Computed values

crystal & space group & functional & largest unsigned sphere-projected magnetic moment among copper sites [μB] \\
\hline
CuBa$_{2}$Ge$_{2}$O$_{7}$ & P$\bar{4}$2$_{1}$m & HSE & 0.76 \\